Calculated properties

Calculations on the 4H-SiC–a-Ta$_{0.9}$Sn$_{0.1}$O$_{2.45}$ interface with r2SCAN with hybrid band edges (remark: a learned potential made the glass; this method failed a lab check: barrier for electrons) yield an electron barrier height of 0.52 eV.
With r2SCAN meta-GGA, we obtain for Y2Ir5Ga4 (Fmmm) an unscreened intraband plasma energy of 3.49 eV, an unscreened plasma energy (minimum over polarisation directions) of 1.73 eV, a lowest plasmon frequency of 17.31 eV, a solar absorptance at zero transmittance of 41 %, a luminous transmittance of a 10 nm thick film of 29 % and a spectral width of the hyperbolic regime of 0.00 eV.
With r2SCAN meta-GGA, we obtain for Zr$_{2}$Ir$_{3}$PtSi$_{4}$ (P$\bar{4}$m2) a 11 component of the elastic stiffness tensor in Voigt notation of 286 GPa, a 12 component of the elastic stiffness tensor in Voigt notation of 168 GPa, a 13 component of the elastic stiffness tensor in Voigt notation of 199 GPa, a 33 component of the elastic stiffness tensor in Voigt notation of 281 GPa, a 44 component of the elastic stiffness tensor in Voigt notation of 74.6 GPa and a 66 component of the elastic stiffness tensor in Voigt notation of 99.7 GPa.
With r2SCAN+rVV10, we obtain for BAsO$_{3}$ (P$\bar{1}$) a heat capacity per unit mass at constant volume and 298 K of 0.580 kJ/(kg K).
With r2SCAN+rVV10, we obtain for MgCd$_{16}$Zn$_{16}$Te$_{24}$Se$_{8}$ (P1) (non-spin-polarized) an atomic volume of 29.5 A^3/atom.
With r2SCAN meta-GGA, we obtain for PtTiO$_{4}$ (I4$_{1}$md) a total magnetic moment per atom of 0.00 Bohr magnetons per atom.
Calculations on WRuPd (Cmcm) with r2SCAN meta-GGA yield a minimum W–Ru interatomic distance of 2.68 Å and a closest Pd–Pd contact distance of 2.69 Å.
Calculations on Pr$_{4}$O$_{4}$Se$_{3}$ (Amm2) (300 K) with r2SCAN meta-GGA yield a percentage ratio of third-order to harmonic forces under classical thermal sampling of 17, a % of heat-carrying phonon scattering from 4ph processes of 6 and a 100 × κ$_{C}$/(κ$_{P}$ + κ$_{C}$) of 4.
With r2SCAN+rVV10, we obtain for C$_{18}$H$_{20}$N$_{4}$O$_{4}$ (P1) a 44 component of the elastic stiffness tensor in Voigt notation of 4.5 GPa, a 55 component of the elastic stiffness tensor in Voigt notation of 3.9 GPa, a 66 component of the elastic stiffness tensor in Voigt notation of 9.4 GPa, a 14 component of the elastic stiffness tensor in Voigt notation of -0.7 GPa, a 15 component of the elastic stiffness tensor in Voigt notation of -2.1 GPa and a 16 component of the elastic stiffness tensor in Voigt notation of 0.4 GPa.
Calculations on NaCuHgSnSe4 (I-4) (-2.4% biaxial strain in the (110) plane) with r2SCAN+rVV10 yield an atomic volume of 26.3 A^3/atom.
With r2SCAN meta-GGA, we obtain for Lu$_{3}$O$_{4}$Br (P4/mmm) (at the lattice parameters of La$_{3}$O$_{4}$Br) a lowest zone-center optical phonon frequency (negative if imaginary) of -59.77 cm-1, an orientationally averaged electronic relative permittivity ε$_{r}$,∞ of 3.785, a direction-averaged n(0) of 1.945 and a birefringence Δn (n$_{e}$ − n$_{o}$) of -0.170.
With r2SCAN meta-GGA, we obtain for Zr$_{6}$Bi$_{2}$P (P$\bar{6}$2m) a ρ$_{a}$(300 K) of 180 μΩ cm and a c-axis resistivity at 300 K of 93 μΩ cm.
Calculations on CaAu$_{6}$Ga (P4/mmm) with r2SCAN meta-GGA yield an Im ε$_{inter}$ at ħω = 3 eV of 7.7 and an Im ε$_{inter}$ at ħω = 5 eV of 5.3.
Calculations on La2Zn15In2 (R-3m) with r2SCAN meta-GGA yield a closest Zn–Zn contact distance of 2.57 Å, a closest In–In contact distance of 2.77 Å and a minimum La–In interatomic distance of 3.16 Å.
Calculations on Ba$_{2}$IrSnN (P4/mmm) with r2SCAN+rVV10 yield an Im ε$_{inter}$ at ħω = 3 eV of 8.1 and an Im ε$_{inter}$ at ħω = 5 eV of 5.3.
Calculations on TaFe4Ag (F-43m) with r2SCAN meta-GGA yield an average Bader charge of Ta of 1.06 e, an average Bader charge of Fe of -0.16 e and an average Bader charge of Ag of -0.43 e.